crystal & symmetry & functional & ε′(633 nm) & imaginary part of the dielectric function at 633 nm \\
\hline
ErNiSi2 & Cmcm & r2SCAN & 5.7 & 17 \\
AuMn2S4 & Fd-3m, No. 227 & r2SCAN & 5.4 & 8.2 \\
Pd4AuSb & C2/m & r2SCAN & -8.8 & 16 \\
Mg3PdPt2Sc3 & P-62m, No. 189 & r2SCAN & -9.1 & 18 \\
MgRh3Sr3 & Cmcm, No. 63 & r2SCAN & 0.92 & 16 \\
BiMg2Pd2 & P4/mbm, No. 127 & r2SCAN & -18 & 18 \\
AsMnRh & P-62m, No. 189 & r2SCAN & 8.6 & 16 \\
Ti6CuC4 & Cmcm & r2SCAN & 5.7 & 15 \\
BiP2Te3Y6 & C2/m, No. 12 & r²SCAN+rVV10 & 6.3 & 7.2 \\
Sc3Y & P6_3/mmc, No. 194 & r2SCAN & 0.68 & 20 \\
Y2PtSe & Cmcm & r2SCAN & 4.0 & 6.5 \\
FeMn2Ti3 & P4/mmm, No. 123 & r2SCAN & 3.9 & 16 \\
Mg5Au & Cmmm & r2SCAN & -27 & 21 \\
V2PdPt & P4/mmm & r2SCAN & 5.7 & 32 \\
Ru6Sc5Zr & Immm, No. 71 & r2SCAN & 6.8 & 11 \\
Ba2CuZn & Amm2, No. 38 & r2SCAN & -8.7 & 8.1 \\